When rhombohedral Ca3ScRhO6 in R-3c (temperature: 600 K) is calculated with r²SCAN, the third-order anharmonic force in classically sampled thermal configurations as a percent of the harmonic force is 20, the percentage share of four-phonon interactions in the scattering of heat-conducting phonons is 18 and the coherences' conductivity κC as a percentage of total lattice thermal conductivity is 33.
We ran r2SCAN+U on orthorhombic CuCoGaO4 in Imma (temperature: 300 K) and found that its third-order anharmonic force in classically sampled thermal configurations as a percent of the harmonic force is 17, its percentage share of four-phonon interactions in the scattering of heat-conducting phonons is 3 and its coherences' conductivity κC as a percentage of total lattice thermal conductivity is 1.
We ran r²SCAN on monoclinic ZnGeAsP in Cc (temperature: 300 K) and found that its third-order anharmonic force in classically sampled thermal configurations as a percent of the harmonic force is 16, its percentage share of four-phonon interactions in the scattering of heat-conducting phonons is 7 and its coherences' conductivity κC as a percentage of total lattice thermal conductivity is 0.00.
We ran r²SCAN on tetragonal Ba2SrRuO6 in I4/m (temperature: 300 K) and found that its third-order anharmonic force in classically sampled thermal configurations as a percent of the harmonic force is 17, its percentage share of four-phonon interactions in the scattering of heat-conducting phonons is 24 and its coherences' conductivity κC as a percentage of total lattice thermal conductivity is 26.